First-principles data

| Compound | Symmetry | Theory | Remark | Result |
|---|---|---|---|---|
| K2ThTeO6 | Fm-3m, #225 | DFT (r2SCAN) | - | unit cell volume 600.8 Å³; number of formula units Z 4 |
| HfOS | P4/nmm, #129 | r2SCAN+rVV10 | - | unit cell volume (6 atoms) 80.28 Å³ |
| Fe4As3PSe4 | P1, #1 | hybrid DFT (HSE06) | - | unit cell volume 180.8 Å³; number of atoms in the cell 12 |
| GaAl3S6 | Cm, #8 | DFT (PBEsol) | - | unit cell volume 371.8 Å³; number of formula units Z 2; volume per atom 18.59 Å³ |
| Mg3GeN | Pm-3m, #221 | hybrid DFT (HSE06) | - | unit cell volume (5 atoms) 76.39 Å³ |
| LaGa2Al4 | Cmmm, #65 | DFT (r2SCAN) | - | unit cell volume 269.2 Å³; number of formula units Z 2 |
| InGaS2 | C2/c, #15 | PET-OMat-S+D3(BJ) (machine-learned potential) | - | unit cell volume 370.1 Å³; number of formula units Z 4; volume per atom 23.13 Å³ |
| CsMnFeCl6 | P312, #149 | DFT (PBEsol) | not the ground state | unit cell volume (9 atoms) 265.9 Å³; volume per atom 29.54 Å³ |
| HfZr2MoSi4 | Pmmm, #47 | PET-OMAD-S (machine-learned potential) | - | unit cell volume 131.8 Å³; number of atoms in the cell 8 |
| MgO2 | Pa-3, #205 | hybrid DFT (HSE06) | - | unit cell volume 112.9 Å³; number of atoms in the cell 12 |
| HfV | Pm-3m, #221 | vdW-DF-cx | not the ground state | unit cell volume 35.20 Å³; number of formula units Z 1; volume per atom 17.60 Å³ |
| HgZn3Se2Te2 | P3m1 | DFT (r2SCAN) | - | unit cell volume (8 atoms) 217.8 Å³ |
| La8SnGe5 | I-4, #82 | DFT (r2SCAN) | - | unit cell volume (28 atoms) 850.9 Å³ |
| CdZn5S4Se2 | P3m1, #156 | PET-OMat-S (machine-learned potential) | - | unit cell volume (Z = 1) 267.1 Å³ |
| Ti3NbN4 | P4/mmm, #123 | MACE-MPA-0 (machine-learned potential) | - | unit cell volume (Z = 1) 79.30 Å³; volume per atom 9.912 Å³ |
| KCu2TiCl8 | P-1 | r2SCAN+U+rVV10 | - | unit cell volume (Z = 1) 293.6 Å³ |